{"formula": "WSn3Se8", "sg": "P2/m", "xc": "rev-vdW-DF2", "mean distance d_avg of the 6 nearest atoms from the W site [Å]": 2.569}